DFT results

When zincblende CdS (#216) is calculated with DFT-r2SCAN, the band gap's slope at 300 K (by thermal expansion) is -0.03 meV/K, the band gap's zero point shift (by thermal expansion) is -10 meV and the band gap's shift at 300 K (by thermal expansion) is -12 meV.

We ran DFT-r2SCAN on M-LiTa3O8 and found that its band gap's slope at 300 K (by vibrations at a fixed lattice) is -0.60 meV/K, its band gap's zero point shift (by vibrations at a fixed lattice) is -521 meV and its band gap's shift at 300 K (by vibrations at a fixed lattice) is -617 meV.

We ran DFT-r2SCAN on Cu3GaAl2Se6 (#5) and found that its band gap's slope at 300 K (by vibrations at a fixed lattice) is -0.16 meV/K, its band gap's zero point shift (by vibrations at a fixed lattice) is -44 meV and its band gap's shift at 300 K (by vibrations at a fixed lattice) is -75 meV.

We ran DFT-r2SCAN on AgCdGaTe3 (#8) and found that its band gap's slope at 300 K is -0.14 meV/K, its band gap's zero point shift is -29 meV, its band gap's shift at 300 K is -58 meV, its band gap's change from 0 to 300 K is -29 meV and its mean electronic permittivity is 9.70.